Calculated properties

Sc$_6$OsTe$_2$ [P$\bar{6}$2m, No. 189] / r²SCAN / color coordinate L* 71 / a* 12 / b* coordinate in CIELAB colour space 2 / CIELAB chroma 12
CaRuCl$_6$ [C2/m, No. 12] / r2SCAN+rVV10 / distance to the convex hull 75 meV/atom / cohesion energy 3.57 eV per atom / crystallographic density D$_x$ 2.56 g/cc
NdMoO$_4$Br [P$\bar{1}$, No. 2], Mn incorporated on the Mo sublattice, crystallographic site 2i, (x, y, z) = (0.23, 0.82, 0.13) / HSE (remark: 4f levels left out) / acceptor ionization energy (0/1-) 0.43 eV / trap depth E$_c$ − E$_t$ (0/1-) 2.64 eV / trap level E$_t$ − E$_v$ (1-/2-) 2.21 eV / trap depth E$_c$ − E$_t$ (1-/2-) 0.86 eV
BaV$_6$O$_{11}$ [P6$_3$/mmc, No. 194] / BLYP / polycrystalline shear modulus G 86.3 GPa / isotropic modulus of elasticity E 222 GPa / polycrystalline Poisson's ratio ν 0.284 / elastic stiffness constant C$_{11}$ 317 GPa / elastic stiffness constant C$_{12}$ 138 GPa / elastic stiffness constant C$_{13}$ 103 GPa
Au3Sn6BiSb2 [C2/m], -0.75% uniaxial strain along [001] / PET-OMat-S (machine-learned potential) / lowest optical-branch frequency at the BZ center (negative for an imaginary mode) 44.42 cm-1
InSbSe [Cm, No. 8], conduction electrons / HSE06 with spin–orbit coupling / thermopower at 900 K for a doping level of 1e+18 cm⁻³ -505 uV/K / thermopower at 900 K for a doping level of 1e+19 cm⁻³ -314 uV/K / thermopower at 900 K for a doping level of 1e+20 cm⁻³ -171 uV/K
4H-SnSe$_2$, T = 600 K / r2SCAN+rVV10 / ω at 50% κ$_{ph}$ accumulation (100 nm grains) 60 cm-1 / ω at 90% κ$_{ph}$ accumulation (100 nm grains) 121 cm-1
Cd8Te7Se [F-43m], (110) surface, ending in Cd4Te4 over Cd4Te3Se, from the bulk band edges / HSE / conduction band minimum below the vacuum level 4.39 eV
BiAlO$_3$ [R3m, No. 160] / r²SCAN / distance to the convex hull 57 meV/atom / cohesion energy 5.14 eV per atom / crystallographic density D$_x$ 8.40 g/cc / formation energy E$_f$ calculated with spin–orbit coupling (SOC) -2.168 eV per atom; vs experimental value: BiAlO3 (perovskite, R3c): density = 8.201 g/cm³ (from unit-cell volume)
ScMg$_3$Au$_{12}$ [P4/mmm, No. 123] / r²SCAN / density of states at the Fermi energy 0.34 per eV per atom
NdSF [P4/nmm], F vacancy / r2SCAN with HSE06 band edges (remark: 4f levels left out) / trap level E$_t$ − E$_v$ (1+/0) 2.13 eV / donor ionization energy (1+/0) 0.02 eV
Mg$_2$Zn$_3$Se$_4$Te [Imm2, No. 44], pressure: 2 GPa / r²SCAN (remark: without LO-TO splitting) / highest-frequency Γ mode without LO–TO splitting 345 cm-1